Calculated properties

r2SCAN gives orthorhombic LaAuAl in Pnma a unit cell volume (Z = 4) of 277.8 Å³ and a volume per atom of 23.15 Å³.

r2SCAN gives CaMg3Pd in Cmmm a cell volume (Z = 4) of 466.0 Å³.

HSE06 gives triclinic Zn3SnHg2S6 in P1 a unit cell volume (Z = 1) of 284.8 Å³.

r²SCAN+rVV10 gives rhombohedral PbCdF6 in R-3 a cell volume (hexagonal axes) of 284.2 Å³ and a number of atoms in the cell of 24.

vdW-DF-cx predicts that hexagonal MoTaSe4 in P-6m2 has a cell volume of 126.4 Å³, a number of atoms in the cell of 6 and a volume per atom of 21.07 Å³.

r2SCAN predicts that cubic PbPtTe in P213 has a volume of the conventional unit cell of 297.0 Å³ and a number of atoms in the cell of 12.

PBEsol predicts that Pd7Cd in Fm-3m has a cell volume of 479.0 Å³, a number of atoms in the cell of 32 and a volume per atom of 14.97 Å³.

r²SCAN+D4 predicts that Y2BiO2 in I4/mmm has a unit cell volume of 199.9 Å³, a number of formula units Z of 2 and a volume per atom of 19.99 Å³.

r2SCAN gives trigonal CeGaSi2 in P-3m1 a volume of the conventional unit cell (Z = 2) of 166.1 Å³.

EAM (force field) predicts that 4H-Cu has a conventional cell volume of 47.60 Å³ and a number of atoms in the cell of 4.

r²SCAN+rVV10 predicts that tetragonal Ti2Ga3 in P4/m has a unit cell volume of 153.3 Å³ and a number of atoms in the cell of 10.

r2SCAN gives tetragonal KBa7W8O32 in I-4 a volume of the conventional unit cell (Z = 2) of 1615 Å³.